Calculated properties

NiPdTe3 (space group Cmc21) by DFT-r2SCAN => quadrupole coupling size (Pd) 48.4 MHz, highest NQR line (Pd) 13.4 MHz